Computed values

| Crystal | Space group | Functional | Remark | Direct absorption onset at α = 1 μm⁻¹ [eV] | Calculated E_onset − E_g [eV] | Direct absorption onset at α = 10 μm⁻¹ [eV] | Direct contribution to the absorption coefficient at 589 nm [per μm] | Theoretical maximum power conversion efficiency of a 0.5 μm thick solar cell from direct absorption [%] |
|---|---|---|---|---|---|---|---|---|
| Rb3(CO3)F | R-3c | r2SCAN shifted to the HSE06 gap | - | 6.93 | 1.54 | 8.23 | 0.00 | 0.0 |
| rhombohedral CoSi(BO₃)₂ | R3̄ | r2SCAN+U shifted to the HSE06 gap | - | 5.16 | 0.22 | 7.14 | 0.00 | 0.0 |
| rhombohedral RbNdO₂ | R3̄m | r2SCAN shifted to the HSE06 gap | 4f levels left out | 4.92 | 0.08 | 5.31 | 0.00 | 0.0 |
| monoclinic K₃TmY₂S₆ | C2/m | r2SCAN+rVV10 shifted to the HSE06 gap | 4f levels left out | 4.03 | 0.75 | 4.09 | 0.00 | 0.0 |
| C8H12N2O5 | P-1 | r2SCAN+rVV10 shifted to the HSE06 gap | - | 6.11 | 0.13 | 7.51 | 0.00 | 0.0 |
| trigonal CsLiPtCl₆ | P312 | r2SCAN+rVV10 shifted to the HSE06 gap | - | 3.54 | 0.01 | 3.66 | 0.00 | 1.1 |
| NaSm2US6 | R3 | r2SCAN+rVV10 shifted to the HSE06 gap | 4f levels left out | 3.28 | 0.42 | 3.65 | 0.00 | 2.4 |
| TlCaLaBr6 | P-31c | r2SCAN+rVV10 shifted to the HSE06 gap | - | 4.95 | 0.42 | 5.23 | 0.00 | 0.0 |
| monoclinic C₇H₇Cl₂N | P2₁/c | r2SCAN+rVV10 shifted to the HSE06 gap | - | 5.19 | 0.14 | 5.29 | 0.00 | 0.0 |
| orthorhombic TlCdMoF₇ | Cmcm | r2SCAN+U shifted to the HSE06 gap | - | 5.31 | 1.57 | 6.10 | 0.00 | 0.0 |
| monoclinic KMnGeF₅ | C2/c | r2SCAN+U shifted to the HSE06 gap | - | 4.86 | 0.01 | 5.10 | 0.00 | 0.0 |
| monoclinic C₉H₁₄N₄O₄ | P2₁ | r2SCAN+rVV10 shifted to the HSE06 gap | - | 4.66 | 0.04 | 4.81 | 0.00 | 0.0 |